## zinc blende GaN (space group F-43m)
r2SCAN+D3(BJ) results
volume of the unit cell (Z = 4): 92.86 Å³

## α-Ga2O3
LDA results
unit cell volume (hexagonal axes, Z = 6): 287.1 Å³
volume per atom: 9.570 Å³

## Al4Rh5Zr (space group P4/mmm)
r2SCAN+SOC results
volume of the conventional unit cell: 140.5 Å³
number of formula units Z: 1
volume per atom: 14.05 Å³

## CuNi4O5 (space group I4/mmm)
r2SCAN+U results
unit cell volume (Z = 2): 183.4 Å³
volume per atom: 9.170 Å³

## VRuNa2O6 (space group P1)
r2SCAN results
cell volume V (10 atoms): 107.4 Å³

## LiBa2RuO6 (space group Fm-3m)
HSE06 results
unit cell volume: 519.3 Å³
number of atoms in the cell: 40

## MgPNS2 (space group Cmc21)
r2SCAN+rVV10 results
unit cell volume (20 atoms): 399.8 Å³

## CuMgScP2 (space group P3m1)
r2SCAN results
cell volume: 87.95 Å³
number of atoms in the cell: 5
volume per atom: 17.59 Å³

## Co2ThSi2 (space group I4/mmm)
r2SCAN results
unit cell volume (10 atoms): 156.5 Å³
volume per atom: 15.65 Å³

## Ga7Fe5Nd (space group Imm2)
r2SCAN results
unit cell volume (26 atoms): 388.7 Å³
volume per atom: 14.95 Å³

## Ti3Y4O12 (space group R-3)
HSE06 results
cell volume V (hexagonal axes, Z = 3): 640.3 Å³

## Sr3ZnN (space group Pm-3m)
PBEsol results
volume of the conventional unit cell: 138.8 Å³
number of atoms in the cell: 5